Within r2SCAN+rVV10, monoclinic Ca$_{5}$SnSe$_{6}$ [C2/m] is found to have a one-dimensional rms displacement of Ca atoms at 0 K of 0.052 Å, a one-dimensional rms displacement of Sn atoms at 0 K of 0.043 Å and a one-dimensional rms displacement of Se atoms at 0 K of 0.044 Å.
Within r2SCAN+rVV10, CsI [Fm-3m] is found to have a one-dimensional rms displacement of Cs atoms at 0 K of 0.055 Å and a one-dimensional rms displacement of I atoms at 0 K of 0.056 Å.
orthorhombic Sr$_{2}$Bi$_{2}$O$_{7}$ [Imma] was studied in DFT-r2SCAN, where its one-dimensional rms displacement of Sr atoms at 0 K equals 0.043 Å, its one-dimensional rms displacement of Bi atoms at 0 K equals 0.027 Å and its one-dimensional rms displacement of O atoms at 0 K equals 0.061 Å.
Within r2SCAN+U, trigonal Ba$_{3}$CoSn$_{2}$O$_{9}$ [P$\bar{3}$m1] is found to have a one-dimensional rms displacement of Ba atoms at 0 K of 0.035 Å, a one-dimensional rms displacement of Co atoms at 0 K of 0.041 Å, a one-dimensional rms displacement of Sn atoms at 0 K of 0.029 Å and a one-dimensional rms displacement of O atoms at 0 K of 0.060 Å.
Ag2CuF6 [P21/c] was studied in DFT-r2SCAN, where its one-dimensional rms displacement of Ag atoms at 0 K equals 0.041 Å, its one-dimensional rms displacement of Cu atoms at 0 K equals 0.042 Å and its one-dimensional rms displacement of F atoms at 0 K equals 0.069 Å.
Ca3AsBr3 [Pm-3m] was studied in r2SCAN+rVV10, where its one-dimensional rms displacement of Ca atoms at 0 K equals 0.053 Å, its one-dimensional rms displacement of As atoms at 0 K equals 0.042 Å and its one-dimensional rms displacement of Br atoms at 0 K equals 0.057 Å.
Within DFT-r2SCAN, Al4CON2 [I-42m] is found to have a one-dimensional rms displacement of Al atoms at 0 K of 0.043 Å, a one-dimensional rms displacement of C atoms at 0 K of 0.050 Å, a one-dimensional rms displacement of O atoms at 0 K of 0.051 Å and a one-dimensional rms displacement of N atoms at 0 K of 0.048 Å.
La5InS8 [I-4] was studied in DFT-r2SCAN, where its one-dimensional rms displacement of La atoms at 0 K equals 0.037 Å, its one-dimensional rms displacement of In atoms at 0 K equals 0.049 Å and its one-dimensional rms displacement of S atoms at 0 K equals 0.055 Å.
ZrCuSiAs-type LaZnAsO was studied in DFT-r2SCAN, where its one-dimensional rms displacement of La atoms at 0 K equals 0.034 Å, its one-dimensional rms displacement of Zn atoms at 0 K equals 0.048 Å, its one-dimensional rms displacement of As atoms at 0 K equals 0.042 Å and its one-dimensional rms displacement of O atoms at 0 K equals 0.057 Å.
monoclinic SrMn$_{2}$F$_{6}$ [C2/m] was studied in r2SCAN+U, where its one-dimensional rms displacement of Sr atoms at 0 K equals 0.047 Å, its one-dimensional rms displacement of Mn atoms at 0 K equals 0.046 Å and its one-dimensional rms displacement of F atoms at 0 K equals 0.072 Å.
rhombohedral Sc$_{2}$GaVO$_{6}$ [R3] was studied in r2SCAN+U, where its one-dimensional rms displacement of Sc atoms at 0 K equals 0.041 Å, its one-dimensional rms displacement of Ga atoms at 0 K equals 0.037 Å, its one-dimensional rms displacement of V atoms at 0 K equals 0.037 Å and its one-dimensional rms displacement of O atoms at 0 K equals 0.054 Å.
Within r2SCAN+rVV10, orthorhombic Sr$_{5}$Sn$_{2}$As$_{6}$ [Pbam] is found to have a one-dimensional rms displacement of Sr atoms at 0 K of 0.045 Å, a one-dimensional rms displacement of Sn atoms at 0 K of 0.038 Å and a one-dimensional rms displacement of As atoms at 0 K of 0.044 Å.
Within r2SCAN+U, monoclinic Sr$_{2}$CoRhO$_{6}$ [C2/m] is found to have a one-dimensional rms displacement of Sr atoms at 0 K of 0.041 Å, a one-dimensional rms displacement of Co atoms at 0 K of 0.039 Å, a one-dimensional rms displacement of Rh atoms at 0 K of 0.029 Å and a one-dimensional rms displacement of O atoms at 0 K of 0.060 Å.
H₂NO₃RbS [No. 61] was studied in DFT-r2SCAN, where its one-dimensional rms displacement of Rb atoms at 0 K equals 0.054 Å, its one-dimensional rms displacement of N atoms at 0 K equals 0.071 Å, its one-dimensional rms displacement of H atoms at 0 K equals 0.138 Å, its one-dimensional rms displacement of S atoms at 0 K equals 0.051 Å and its one-dimensional rms displacement of O atoms at 0 K equals 0.075 Å.
Within r2SCAN+U, NiPt2O6 [P-31m] is found to have a one-dimensional rms displacement of Ni atoms at 0 K of 0.040 Å, a one-dimensional rms displacement of Pt atoms at 0 K of 0.025 Å and a one-dimensional rms displacement of O atoms at 0 K of 0.052 Å.
BaLaCuSe3 [Pnma] was studied in r2SCAN+rVV10, where its one-dimensional rms displacement of Ba atoms at 0 K equals 0.041 Å, its one-dimensional rms displacement of La atoms at 0 K equals 0.036 Å, its one-dimensional rms displacement of Cu atoms at 0 K equals 0.054 Å and its one-dimensional rms displacement of Se atoms at 0 K equals 0.043 Å.
Within DFT-r2SCAN, BaRu2O6 [P-31m] is found to have a one-dimensional rms displacement of Ba atoms at 0 K of 0.040 Å, a one-dimensional rms displacement of Ru atoms at 0 K of 0.033 Å and a one-dimensional rms displacement of O atoms at 0 K of 0.058 Å.
cubic TiRhBi [F$\bar{4}$3m] was studied in DFT-r2SCAN, where its one-dimensional rms displacement of Ti atoms at 0 K equals 0.043 Å, its one-dimensional rms displacement of Rh atoms at 0 K equals 0.035 Å and its one-dimensional rms displacement of Bi atoms at 0 K equals 0.030 Å.
orthorhombic LiBr·H$_{2}$O [Cmcm] was studied in DFT-r2SCAN, where its one-dimensional rms displacement of Li atoms at 0 K equals 0.110 Å, its one-dimensional rms displacement of O atoms at 0 K equals 0.074 Å, its one-dimensional rms displacement of H atoms at 0 K equals 0.152 Å and its one-dimensional rms displacement of Br atoms at 0 K equals 0.053 Å.
Within DFT-r2SCAN, SrGe4O9 [P321] is found to have a one-dimensional rms displacement of Sr atoms at 0 K of 0.049 Å, a one-dimensional rms displacement of Ge atoms at 0 K of 0.036 Å and a one-dimensional rms displacement of O atoms at 0 K of 0.057 Å.
cubic Mg$_{3}$ZnO$_{4}$ [Pm$\bar{3}$m] was studied in DFT-r2SCAN, where its one-dimensional rms displacement of Mg atoms at 0 K equals 0.048 Å, its one-dimensional rms displacement of Zn atoms at 0 K equals 0.039 Å and its one-dimensional rms displacement of O atoms at 0 K equals 0.052 Å.
Within DFT-r2SCAN, orthorhombic Y$_{3}$TaO$_{7}$ [C222$_{1}$] is found to have a one-dimensional rms displacement of Y atoms at 0 K of 0.036 Å, a one-dimensional rms displacement of Ta atoms at 0 K of 0.027 Å and a one-dimensional rms displacement of O atoms at 0 K of 0.057 Å.
Within r2SCAN+rVV10, monoclinic SnCl$_{2}$·2H$_{2}$O [P2$_{1}$/c] is found to have a one-dimensional rms displacement of Sn atoms at 0 K of 0.049 Å, a one-dimensional rms displacement of O atoms at 0 K of 0.074 Å, a one-dimensional rms displacement of H atoms at 0 K of 0.142 Å and a one-dimensional rms displacement of Cl atoms at 0 K of 0.066 Å.
Within DFT-r2SCAN, Ca3Cu2Zn2As4 [P-3m1] is found to have a one-dimensional rms displacement of Ca atoms at 0 K of 0.052 Å, a one-dimensional rms displacement of Cu atoms at 0 K of 0.047 Å, a one-dimensional rms displacement of Zn atoms at 0 K of 0.048 Å and a one-dimensional rms displacement of As atoms at 0 K of 0.042 Å.
Within DFT-r2SCAN, monoclinic potassium hexafluorozirconate [C2/c] is found to have a one-dimensional rms displacement of K atoms at 0 K of 0.061 Å, a one-dimensional rms displacement of Zr atoms at 0 K of 0.036 Å and a one-dimensional rms displacement of F atoms at 0 K of 0.066 Å.
orthorhombic CsP$_{4}$N$_{7}$ [Pnma] was studied in DFT-r2SCAN, where its one-dimensional rms displacement of Cs atoms at 0 K equals 0.038 Å, its one-dimensional rms displacement of P atoms at 0 K equals 0.037 Å and its one-dimensional rms displacement of N atoms at 0 K equals 0.052 Å.
NbO(PO4) [P4/n] was studied in DFT-r2SCAN, where its one-dimensional rms displacement of Nb atoms at 0 K equals 0.032 Å, its one-dimensional rms displacement of P atoms at 0 K equals 0.038 Å and its one-dimensional rms displacement of O atoms at 0 K equals 0.059 Å.
orthorhombic V$_{3}$GaN [Cmcm] was studied in DFT-r2SCAN, where its one-dimensional rms displacement of V atoms at 0 K equals 0.040 Å, its one-dimensional rms displacement of Ga atoms at 0 K equals 0.038 Å and its one-dimensional rms displacement of N atoms at 0 K equals 0.050 Å.
AgHg2AlS4 [I-42m] was studied in DFT-r2SCAN, where its one-dimensional rms displacement of Ag atoms at 0 K equals 0.057 Å, its one-dimensional rms displacement of Hg atoms at 0 K equals 0.048 Å, its one-dimensional rms displacement of Al atoms at 0 K equals 0.053 Å and its one-dimensional rms displacement of S atoms at 0 K equals 0.054 Å.
Within DFT-r2SCAN, rhombohedral GaCr$_{3}$HfSe$_{8}$ [R3m] is found to have a one-dimensional rms displacement of Ga atoms at 0 K of 0.042 Å, a one-dimensional rms displacement of Cr atoms at 0 K of 0.043 Å, a one-dimensional rms displacement of Hf atoms at 0 K of 0.034 Å and a one-dimensional rms displacement of Se atoms at 0 K of 0.041 Å.
CaCrF5 [C2/c] was studied in r2SCAN+U, where its one-dimensional rms displacement of Ca atoms at 0 K equals 0.047 Å, its one-dimensional rms displacement of Cr atoms at 0 K equals 0.038 Å and its one-dimensional rms displacement of F atoms at 0 K equals 0.069 Å.
Within DFT-r2SCAN, tetragonal barium magnesium disilicate [P$\bar{4}$2$_{1}$m] is found to have a one-dimensional rms displacement of Ba atoms at 0 K of 0.037 Å, a one-dimensional rms displacement of Mg atoms at 0 K of 0.050 Å, a one-dimensional rms displacement of Si atoms at 0 K of 0.042 Å and a one-dimensional rms displacement of O atoms at 0 K of 0.059 Å.